First-principles data

Task: estimate the TM result for Cd2SeTe in P4/nmm (+1.5% uniaxial strain along [100]).
Answer: density of states within about 0.2 eV of the Fermi energy 0.268 states/eV per atom